DFT results

ThCo2P2 in I4/mmm, (103) surface by r2SCAN meta-GGA => adsorption energy of whole CH4 in r2SCAN -0.20 eV